compound  symmetry  functional  volume of the unit cell [Å³]  number of formula units Z
orthorhombic Li2Ge4O9  Pca2_1, #29  HISS  682.2  4
hexagonal PdTe  P6_3mc, #186  DFT-PBEsol  101.5  2